Calculated properties

1. rhombohedral gallium(II) sulfide (GaS) in R-3m, H_i center: HSE06 transition level ε(−/+) measured from the VBM 1.25 eV, transition level ε(−/+) measured down from the CBM 1.16 eV
2. BeAl2SiN4 in I-42m, N vacancy: r²SCAN with HSE06 band edges transition level ε(2+/3+) measured from the VBM 0.81 eV, transition level ε(2+/3+) measured down from the CBM 3.88 eV, transition level ε(+/2+) measured from the VBM 1.07 eV, transition level ε(+/2+) measured down from the CBM 3.62 eV, transition level ε(0/+) measured from the VBM 4.23 eV, transition level ε(0/+) measured down from the CBM 0.46 eV
3. 4H-silicon carbide, Ga_Si-Ge_Si complex: r2SCAN transition level ε(−/0) measured from the VBM 0.13 eV
4. orthorhombic BaCu6Ge2S8 in Pbcm, V_Ge center, Wyckoff 4c, x = 0.01, y = 0.25, z = 0: HSE06 (remark: further charges may be stable) transition level ε(+/2+) measured from the VBM 0.17 eV, transition level ε(+/2+) measured down from the CBM 1.92 eV, transition level ε(−/+) measured from the VBM 0.50 eV, transition level ε(−/+) measured down from the CBM 1.59 eV, transition level ε(2−/−) measured from the VBM 0.80 eV, transition level ε(2−/−) measured down from the CBM 1.29 eV
5. monoclinic gallium oxide, In_Ga-H_i complex: r2SCAN (remark: at or just beyond a band edge in HSE06) transition level ε(−/+) measured from the VBM 3.43 eV
6. HfS2 in Fd-3m, F on S's site: DD-RSH-CAM transition level ε(0/+) measured from the VBM 1.67 eV, transition level ε(0/+) measured down from the CBM 0.00 eV
7. monazite-type bismuth arsenate, H_i center: HSE06 transition level ε(−/+) measured from the VBM 3.66 eV, transition level ε(−/+) measured down from the CBM 1.16 eV
8. monoclinic LaV3O9 in P2_1/m, vanadium-on-La antisite: HSE06 transition level ε(+/2+) measured from the VBM 1.67 eV, transition level ε(+/2+) measured down from the CBM 2.53 eV, transition level ε(0/+) measured from the VBM 2.30 eV, transition level ε(0/+) measured down from the CBM 1.90 eV, transition level ε(−/0) measured from the VBM 2.40 eV, transition level ε(−/0) measured down from the CBM 1.80 eV